{"formula": "MgHgGeTe4", "sg": "I-4", "case": "interstitial Ag", "xc": "r2SCAN+rVV10", "remark": "in a cell of 14 atoms, may include the filling of a band", "E_b of one added Ag atom [eV]": -0.65}